Calculated properties

[r2SCAN] NaLiGe4O9 (space group Pca21): band gap pressure coefficient = 54.1 meV/GPa, computed bandgap volume deformation potential αV = -5.28 eV, computed rate of change of the minimum vertical gap with the natural logarithm of volume = -5.28 eV, bulk modulus B = 97.5 GPa
[r2SCAN] BaSiN2 (space group Cmce): band gap pressure coefficient = 16.3 meV/GPa, computed bandgap volume deformation potential αV = -1.62 eV, computed rate of change of the minimum vertical gap with the natural logarithm of volume = -1.86 eV, bulk modulus B = 99.2 GPa
[r2SCAN] Rb2Cu2TiS4 (space group P42/mcm): band gap pressure coefficient = -10.1 meV/GPa, computed bandgap volume deformation potential αV = 0.37 eV, computed rate of change of the minimum vertical gap with the natural logarithm of volume = 1.19 eV, bulk modulus B = 36.3 GPa
[r2SCAN] HfMg2S4 (space group P4122): band gap pressure coefficient = -18.1 meV/GPa, computed bandgap volume deformation potential αV = 1.31 eV, computed rate of change of the minimum vertical gap with the natural logarithm of volume = 1.31 eV, bulk modulus B = 72.6 GPa
[r2SCAN] Ag3AsSe3 (space group R3c): band gap pressure coefficient = -84.9 meV/GPa, computed bandgap volume deformation potential αV = 2.31 eV, computed rate of change of the minimum vertical gap with the natural logarithm of volume = 1.32 eV, bulk modulus B = 27.2 GPa
[r²SCAN+U] GaNiO3 (space group P-1): band gap pressure coefficient = 6.2 meV/GPa, computed bandgap volume deformation potential αV = -1.30 eV, computed rate of change of the minimum vertical gap with the natural logarithm of volume = -0.75 eV, fractional change in magnetic moment per fractional change in volume = 1.44, bulk modulus B = 208 GPa
[r2SCAN] AgPt2Se4 (space group P2/m): band gap pressure coefficient = 13.1 meV/GPa, computed bandgap volume deformation potential αV = -1.00 eV, computed rate of change of the minimum vertical gap with the natural logarithm of volume = -2.00 eV, bulk modulus B = 75.9 GPa
[r2SCAN] LiO4PRb2 (space group Cmc21): band gap pressure coefficient = 169 meV/GPa, computed bandgap volume deformation potential αV = -6.61 eV, computed rate of change of the minimum vertical gap with the natural logarithm of volume = -6.76 eV, bulk modulus B = 39.2 GPa
[r²SCAN+rVV10] Mn3Sb4(N2H4)2(OH)2S8 (space group P-1): band gap pressure coefficient = -158 meV/GPa, computed bandgap volume deformation potential αV = 4.59 eV, computed rate of change of the minimum vertical gap with the natural logarithm of volume = 4.28 eV, fractional change in magnetic moment per fractional change in volume = 0.04, bulk modulus B = 29.0 GPa
[r²SCAN+rVV10] vacancy-ordered double perovskite Cl6Cs2Ti: band gap pressure coefficient = -28.8 meV/GPa, computed bandgap volume deformation potential αV = 0.46 eV, computed rate of change of the minimum vertical gap with the natural logarithm of volume = 0.41 eV, bulk modulus B = 16.0 GPa
[r2SCAN] O2Se (space group P41212): band gap pressure coefficient = 120 meV/GPa, computed bandgap volume deformation potential αV = -2.41 eV, computed rate of change of the minimum vertical gap with the natural logarithm of volume = -2.41 eV, bulk modulus B = 20.0 GPa
[r2SCAN] monoclinic O3RbTa: band gap pressure coefficient = 21.2 meV/GPa, computed bandgap volume deformation potential αV = -1.51 eV, computed rate of change of the minimum vertical gap with the natural logarithm of volume = -1.49 eV, bulk modulus B = 71.2 GPa
[r²SCAN+rVV10] C10H9NO6Zn (space group P-1): band gap pressure coefficient = -135 meV/GPa, computed bandgap volume deformation potential αV = 2.17 eV, computed rate of change of the minimum vertical gap with the natural logarithm of volume = 1.65 eV, bulk modulus B = 16.1 GPa
[r²SCAN+rVV10] C2H8ClN5O (space group P-1): band gap pressure coefficient = 4.6 meV/GPa, computed bandgap volume deformation potential αV = -0.07 eV, computed rate of change of the minimum vertical gap with the natural logarithm of volume = 0.14 eV, bulk modulus B = 16.4 GPa
[r2SCAN] monoclinic O4SiSr2: band gap pressure coefficient = 78.3 meV/GPa, computed bandgap volume deformation potential αV = -7.13 eV, computed rate of change of the minimum vertical gap with the natural logarithm of volume = -7.25 eV, bulk modulus B = 91.0 GPa
[r²SCAN+rVV10] C4H17B11 (space group P21/m): band gap pressure coefficient = -125 meV/GPa, computed bandgap volume deformation potential αV = 1.27 eV, computed rate of change of the minimum vertical gap with the natural logarithm of volume = 1.27 eV, bulk modulus B = 10.2 GPa
[r2SCAN] Ag3BiSb2S6 (space group P-1): band gap pressure coefficient = -75.7 meV/GPa, computed bandgap volume deformation potential αV = 2.92 eV, computed rate of change of the minimum vertical gap with the natural logarithm of volume = 2.79 eV, bulk modulus B = 38.6 GPa
[r2SCAN] AlCr4NiS8 (space group F-43m): band gap pressure coefficient = -6.9 meV/GPa, computed bandgap volume deformation potential αV = 0.65 eV, computed rate of change of the minimum vertical gap with the natural logarithm of volume = 1.50 eV, fractional change in magnetic moment per fractional change in volume = 0.57, bulk modulus B = 94.4 GPa
[r²SCAN+U] CrO6W2 (space group P3): band gap pressure coefficient = -3.4 meV/GPa, computed bandgap volume deformation potential αV = 0.83 eV, computed rate of change of the minimum vertical gap with the natural logarithm of volume = 0.76 eV, fractional change in magnetic moment per fractional change in volume = 0.17, bulk modulus B = 241 GPa
[r2SCAN] SSr (space group Pm-3m): band gap pressure coefficient = -37.6 meV/GPa, computed bandgap volume deformation potential αV = 2.12 eV, computed rate of change of the minimum vertical gap with the natural logarithm of volume = 0.23 eV, bulk modulus B = 56.4 GPa [expt.: SSr (Fm-3m): bulk modulus 58 GPa]
[r²SCAN+rVV10] TlSe-type InS2Tl (space group I4/mcm): band gap pressure coefficient = -65.8 meV/GPa, computed bandgap volume deformation potential αV = 2.24 eV, computed rate of change of the minimum vertical gap with the natural logarithm of volume = 2.24 eV, bulk modulus B = 34.1 GPa
[r2SCAN] GaO (space group Imm2): band gap pressure coefficient = 107 meV/GPa, computed bandgap volume deformation potential αV = -7.96 eV, computed rate of change of the minimum vertical gap with the natural logarithm of volume = -8.16 eV, bulk modulus B = 74.1 GPa
[r²SCAN+rVV10] CuInSiSe4 (space group I-4): band gap pressure coefficient = 66.3 meV/GPa, computed bandgap volume deformation potential αV = -2.78 eV, computed rate of change of the minimum vertical gap with the natural logarithm of volume = -2.78 eV, bulk modulus B = 42.0 GPa
[r2SCAN] As2BaIn2O7 (space group R32): band gap pressure coefficient = 70.2 meV/GPa, computed bandgap volume deformation potential αV = -3.72 eV, computed rate of change of the minimum vertical gap with the natural logarithm of volume = -3.74 eV, bulk modulus B = 53.1 GPa